Simulation summary

| Formula | Space group | Theory | Electronic dielectric constant | Ionic permittivity | Real part of the refractive index | Birefringence magnitude | sub-bandgap reflectance | Electronic polarizability [Å³ per formula unit] |
|---|---|---|---|---|---|---|---|---|
| CaBi₂SnO₆ | R3 | DFT (r2SCAN) | 5.04 | 29.5 | 2.24 | 0.060 | 0.147 | 20.3 |